First-principles data

Task: estimate the DFT-r2SCAN result for RbCu2Sb2 [I4/mmm].
Answer: density 6.29 g/cm³, energy above competing phases 89 meV/atom, cohesive energy 2.89 eV/atom and states at Fermi level 0.31 per eV per atom

Task: estimate the DFT-r2SCAN result for CoBiAs [P2_1/c].
Answer: field gradient Vzz (Co) -2.71 ×10²¹ V/m², field gradient's asymmetry (Co) 0.50, quadrupole coupling size (Co) 27.5 MHz, highest NQR line (Co) 5.74 MHz, field gradient Vzz (Bi) -26.6 ×10²¹ V/m² and field gradient's asymmetry (Bi) 0.63

Q: What does DFT-r2SCAN give for MgZn2(AsO4)2 [P21/c]?
A: The mean phonon frequency (Mg) is 295 cm-1, the mean phonon frequency (Zn) is 183 cm-1, the mean phonon frequency (As) is 333 cm-1 and the mean phonon frequency (O) is 470 cm-1.

Task: estimate the DFT-r2SCAN result for CuRhIrS4 [Imma].
Answer: calculated band gap 0.00 eV

Task: estimate the DFT-r2SCAN result for V6PtSn [Pm-3].
Answer: plasma frequency 1.64 eV, rms Fermi velocity 1.25 ×10⁵ m/s and resistivity times mean free path 25.7 ×10⁻¹⁶ Ω m²

Task: estimate the r2SCAN+rVV10 result for tetragonal AgTaF6(001)/cubic In2O3(100).
Answer: shortest distance across 1.90 Å

Task: estimate the G₀W₀@r2SCAN result for NaSn4S8 [C2/m].
Answer: narrowing of the bands at the Fermi level by G0W0 from r2SCAN -1 %, occupied bandwidth by G0W0 from r2SCAN 0.40 eV and quasiparticle weight Z at the Fermi level by G0W0 from r2SCAN 0.617

Q: What does DFT-r2SCAN give for SrMg2Ga2N4 [Cm] (at 600 K)?
A: The lattice thermal conductivity within one 100 nm grain (a) is 2.5 W/(m K), the lattice thermal conductivity within one 100 nm grain (b) is 5.0 W/(m K) and the lattice thermal conductivity within one 100 nm grain (c) is 2.3 W/(m K).

Task: estimate the r2SCAN+U result for CrWO3 [P21/c] (at 300 K).
Answer: frequency below which heat is carried (50%) 66 cm-1 and frequency below which heat is carried (90%) 127 cm-1

Task: estimate the DFT-r2SCAN result for Y3Pt7Ag2 [R-3m].
Answer: mean Bader basin volume (Y) 15.2 Å³, mean Bader basin volume (Pt) 20.5 Å³ and mean Bader basin volume (Ag) 17.5 Å³

Task: estimate the DFT-HSE06 result for MgMnFeO4 [P4122].
Answer: calculated band gap 2.26 eV

Task: estimate the r2SCAN+rVV10 result for Cs2Au2NpTe4 [C2/m].
Answer: magnetisation 0.12 T and spin polarisation at Fermi level 2 %

Q: What does DFT-r2SCAN give for Ca2ZrRh3 [Cmmm]?
A: The bulk modulus is 96 GPa.

Task: estimate the r2SCAN+U result for ZnNiPt2O6 [Cmmm].
Answer: electrons per atom (filled shells, O 2p) 5.0 and band centre from the valence band top (filled shells, O 2p) -4.65 eV

Q: What does DFT-r2SCAN give for WFe4Ir [F-43m] (remark: metallic, and in good metals electrons carry most of the heat)?
A: The bulk over shear modulus is 2.13, the longitudinal sound speed is 5.30 km/s, the transverse sound speed is 2.85 km/s, the mean sound speed is 3.18 km/s, the Debye temperature is 408 K and the minimum lattice thermal conductivity is 1.1 W/(m K).

Q: What does r2SCAN+rVV10 give for K2USnSe4 [P2/m]?
A: The formation energy is -1.32 eV/atom.

Q: What does DFT-r2SCAN give for MgCdSi2As4 [I-4]?
A: The bulk modulus is 67 GPa.

Task: estimate the r2SCAN with HSE06 band edges result for an Al substitutional on Sn in ZnSnF6 [R-3] (remark: further charges may be stable).
Answer: emission width at 300 K (electron capture at charge 0) 0.99 eV

Task: estimate the r2SCAN+rVV10 with HSE06 band edges result for the Te self-interstitial in BiTeI [P2_1/m] (in equilibrium with the phases into which the crystal would decompose) (remark: further charges may be stable).
Answer: formation energy with Fermi level at valence band top (charge +4) 0.26 eV, formation energy with Fermi level at valence band top (charge +3) 0.55 eV, formation energy with Fermi level at valence band top (charge +2) 0.88 eV, formation energy with Fermi level at valence band top (charge +1) 1.34 eV, formation energy with Fermi level at valence band top (charge 0) 1.99 eV and formation energy with Fermi level at valence band top (charge -2) 5.28 eV

Task: estimate the r2SCAN+rVV10 result for CaMo6Te6 [P-6].
Answer: bulk modulus 47 GPa

Q: What does DFT-r2SCAN give for CaLaPd5Ge2 [P4/mmm]?
A: The unscreened plasma energy of free electrons is 4.08 eV, the least unscreened plasma energy over polarisations is 3.59 eV, the lowest plasmon is 12.50 eV, the sunlight absorbed by an opaque piece is 42 %, the daylight through a 10 nm film is 24 % and the width of hyperbolic range is 0.00 eV.

Task: estimate the HSE06+BSE result for Sr2HFBr2 [P-4m2] (on the lattice of Ba2HFBr2).
Answer: binding energy of the lowest direct exciton 0.753 eV, energy of the lowest bright exciton 4.370 eV and refractive index at 589 nm with excitons 1.952

Task: estimate the anisotropic Eliashberg theory in PBEsol result for ScZrN2 [R-3m].
Answer: superconducting temperature by anisotropic Eliashberg theory 2.1 K

Task: estimate the DFT-PBEsol result for Pb2HgSn2S5 [R-3m] (remark: without LO-TO splitting).
Answer: highest zone-center phonon 235 cm-1